rhombohedral ScAuS2 (R-3m) / r2SCAN+rVV10 / shear modulus: 17.1 GPa / modulus of elasticity: 47.6 GPa